DFT results

compound & symmetry & case & functional & WF [eV] \\
\hline
AlVZr(011) surface & Imma, orthorhombic & top layer a half layer of Zr, then Al & r2SCAN meta-GGA & 4.13 \\